Crystal, Symmetry, Method, Result
tetragonal CsBS₄, "P4/ncc, #130", r2SCAN+rVV10, unit cell volume 585.4 Å³; number of formula units Z 4
NiZrTe, I4/mmm, r2SCAN+rVV10, unit cell volume (Z = 4) 259.2 Å³